First-principles data

rev-vdW-DF2 gives GeAs<sub>3</sub>S<sub>6</sub> (R3, No. 146) a unit cell volume (hexagonal axes) of 719.4 Å³ and a number of formula units Z of 3.
r²SCAN predicts that Nd2Ni2Cd (P4/mbm) has a unit cell volume (10 atoms) of 213.6 Å³ and a volume per atom of 21.36 Å³.
r²SCAN predicts that the Sc-Ru-Pd compound Sc<sub>2</sub>RuPd (P4/mmm, No. 123) has a unit cell volume of 68.24 Å³, a number of formula units Z of 1 and a volume per atom of 17.06 Å³.
r²SCAN+D3 predicts that tetragonal SrC<sub>2</sub> has a unit cell volume of 112.9 Å³ and a number of formula units Z of 2.
PET-OMat-S (machine-learned potential) gives LaCo2Ga5 (Immm) a unit cell volume (16 atoms) of 276.5 Å³.
GGA-PBEsol gives double perovskite Ba<sub>2</sub>AgO<sub>6</sub>I a unit cell volume of 596.5 Å³ and a number of formula units Z of 4.
WC gives calcium magnesium sulfide (Ca<sub>2</sub>MgS<sub>3</sub>) (P-3m1, No. 164) a unit cell volume of 124.8 Å³, a number of formula units Z of 1 and a volume per atom of 20.81 Å³.
HSE gives kesterite Cu<sub>2</sub>MgSnSe<sub>4</sub> a unit cell volume of 388.8 Å³, a number of atoms in the cell of 16 and a volume per atom of 24.30 Å³.
optPBE-vdW gives WMoRuNi (Pmmm) a unit cell volume (4 atoms) of 56.78 Å³ and a volume per atom of 14.19 Å³.
PET-OMat-S (machine-learned potential) gives PdPt3Ge2Si2 (Pm) a unit cell volume of 128.3 Å³, a number of atoms in the cell of 8 and a volume per atom of 16.04 Å³.
PET-OMat-S+D3(BJ) (machine-learned potential) predicts that CdSCl (P21/m) has a unit cell volume of 133.8 Å³ and a number of atoms in the cell of 6.
r²SCAN predicts that YF3 (P-3m1) has a unit cell volume (4 atoms) of 58.32 Å³ and a volume per atom of 14.58 Å³.